Simulation summary

1. Ca4Rh (Pm-3m): r²SCAN energy above hull 56 meV/atom, cohesive energy 2.95 eV/atom, states at Fermi level 0.74 per eV per atom, unenhanced Sommerfeld coefficient 8.70 mJ/(mol K²), density 2.50 g/cm³
2. tetragonal FeCu<sub>4</sub>Al<sub>5</sub> (P4/mmm, tetragonal): r²SCAN energy above hull 35 meV/atom, cohesive energy 4.04 eV/atom, states at Fermi level 0.20 per eV per atom, unenhanced Sommerfeld coefficient 4.6 mJ/(mol K²), density 5.84 g/cm³
3. orthorhombic Fe<sub>4</sub>Ir<sub>3</sub>Pd (Pmmm, orthorhombic): r²SCAN energy above hull 28 meV/atom, cohesive energy 5.68 eV/atom, states at Fermi level 0.46 per eV per atom, unenhanced Sommerfeld coefficient 8.72 mJ/(mol K²), density 14.02 g/cm³, formation energy with spin-orbit coupling -0.155 eV/atom
4. tetragonal TiV<sub>5</sub>Au<sub>2</sub> (P-4m2, tetragonal): r²SCAN energy above hull 15 meV/atom, cohesive energy 4.54 eV/atom, states at Fermi level 0.91 per eV per atom, unenhanced Sommerfeld coefficient 17.04 mJ/(mol K²), density 9.72 g/cm³, formation energy with spin-orbit coupling -0.212 eV/atom
5. monoclinic Ba<sub>3</sub>Pt<sub>3</sub>Ga (C2/m, monoclinic): r²SCAN energy above hull 60 meV/atom, cohesive energy 4.56 eV/atom, states at Fermi level 0.40 per eV per atom, unenhanced Sommerfeld coefficient 6.58 mJ/(mol K²), density 8.91 g/cm³, formation energy with spin-orbit coupling -0.799 eV/atom
6. monoclinic LaAuAs (Cm, monoclinic): r²SCAN energy above hull 110 meV/atom, cohesive energy 4.52 eV/atom, states at Fermi level 0.46 per eV per atom, unenhanced Sommerfeld coefficient 3.24 mJ/(mol K²), density 9.37 g/cm³, formation energy with spin-orbit coupling -1.133 eV/atom
7. β-Ta2H (C222): r²SCAN energy above hull 0.0 meV/atom, cohesive energy 6.27 eV/atom, states at Fermi level 0.48 per eV per atom, unenhanced Sommerfeld coefficient 3.39 mJ/(mol K²), density 15.58 g/cm³, formation energy with spin-orbit coupling -0.194 eV/atom; vs experimental value: Ta2H (phase not stated): formation enthalpy = -32.6 kJ/mol (single crystal, 298 K)
8. VCr2 (Cmcm): r²SCAN energy above hull 27 meV/atom, cohesive energy 3.85 eV/atom, states at Fermi level 0.68 per eV per atom, unenhanced Sommerfeld coefficient 4.83 mJ/(mol K²), density 6.70 g/cm³
9. tetragonal TaCrPt<sub>6</sub> (P4/mmm, tetragonal): r²SCAN energy above hull 0.0 meV/atom, cohesive energy 6.26 eV/atom, states at Fermi level 0.62 per eV per atom, unenhanced Sommerfeld coefficient 11.60 mJ/(mol K²), density 19.03 g/cm³, formation energy with spin-orbit coupling -0.554 eV/atom
10. orthorhombic Li<sub>2</sub>Tl (Cmcm, orthorhombic): r²SCAN energy above hull 0.0 meV/atom, cohesive energy 2.02 eV/atom, states at Fermi level 0.27 per eV per atom, unenhanced Sommerfeld coefficient 1.92 mJ/(mol K²), density 6.38 g/cm³, formation energy with spin-orbit coupling -0.315 eV/atom
11. orthorhombic SrPtAl (Pbcm, orthorhombic): r²SCAN energy above hull 16 meV/atom, cohesive energy 4.62 eV/atom, states at Fermi level 0.41 per eV per atom, unenhanced Sommerfeld coefficient 2.91 mJ/(mol K²), density 7.48 g/cm³, formation energy with spin-orbit coupling -0.910 eV/atom
12. tetragonal PrCo9Si4 (I4/mcm): r²SCAN energy above hull 0.0 meV/atom, states at Fermi level 0.39 per eV per atom, unenhanced Sommerfeld coefficient 12.9 mJ/(mol K²), density 7.56 g/cm³, net moment without 4f moments 10.15 μB per formula unit